Computed values

[r2SCAN meta-GGA] Mn₂PtAu₄ in No. 12: Fermi-level DOS projected onto Mn 3d orbitals (per eV per Mn atom) = 0.24, Fermi-level DOS projected onto Pt 5d orbitals (per eV per Pt atom) = 0.25, Fermi-level DOS projected onto Au 5d orbitals (per eV per Au atom) = 0.065